Computed values

Compound & Space group & Theory & Result \\
\hline
Pd2CuAl & I4/mmm & r2SCAN & E above hull 0.0 meV atom⁻¹; E_coh 4.56 eV/atom; electronic density of states at the Fermi level N(EF) 0.23 per eV per atom; unrenormalized Sommerfeld coefficient γ0 2.16 mJ/(mol K²); density 9.28 g/cm^3 \\
ordered Ni3Sn0.5Ge0.5 & P4/mmm & r2SCAN & E above hull 9 meV atom⁻¹; E_coh 4.56 eV/atom; electronic density of states at the Fermi level N(EF) 0.49 per eV per atom; unrenormalized Sommerfeld coefficient γ0 4.60 mJ/(mol K²); density 9.57 g/cm^3; formation energy with SOC -0.180 eV/atom \\